Computed values

compound & space group & theory & result \\
\hline
C$_{10}$H$_{10}$N$_{2}$O & P-1 & r2SCAN+rVV10 & energy above hull (E$_{hull}$) 200 meV atom⁻¹; atomization energy per atom 5.00 eV/atom; D$_{calc}$ 1.47 g/cm³ \\
Ba$_{2}$PaAs$_{3}$ (barium protactinium arsenide) & C2/m & r2SCAN+rVV10 & energy above hull (E$_{hull}$) 0.0 meV atom⁻¹; atomization energy per atom 4.79 eV/atom; D$_{calc}$ 6.37 g/cm³; ΔE$_{f}$ with SOC -1.390 eV/atom \\
Tl$_{4}$La$_{3}$CeS$_{8}$ (thallium lanthanum cerium sulfide) & R-3m & r2SCAN+rVV10 & energy above hull (E$_{hull}$) 7 meV atom⁻¹; atomization energy per atom 4.91 eV/atom; D$_{calc}$ 5.90 g/cm³; ΔE$_{f}$ with SOC -1.682 eV/atom \\
Ca4UN4 & C2/m & r2SCAN meta-GGA & energy above hull (E$_{hull}$) 26 meV atom⁻¹; atomization energy per atom 4.99 eV/atom; D$_{calc}$ 4.91 g/cm³; ΔE$_{f}$ with SOC -1.346 eV/atom \\